First-principles data

Q: What does r2SCAN+U give for monoclinic VSF3 (P21/c, #14)?
A: The Pugh's ratio B/G is 2.53, the longitudinal speed of sound is 4.61 km/s, the shear-wave speed cs is 2.34 km/s, the average speed of sound is 2.63 km/s, the Debye temperature θD is 319 K and the theoretical minimum κL is 0.86 W/m-K.